{"compound": "Zr3TiCu2", "space_group": "P4mm", "method": "derived from r2SCAN and from the RPA on formation and cohesion (on r2SCAN's orbitals)", "disagreement between the RPA's formation energy and the functional's [eV per atom]": 0.01}